First-principles data

Crystal & Method & Remark & Refractive index at 1550 nm \\
\hline
a-SiTeSe (atomic ratio Si:Te:Se = 39:11:50) & r²SCAN with HSE06's shift & a learned potential made the glass & 2.364 \\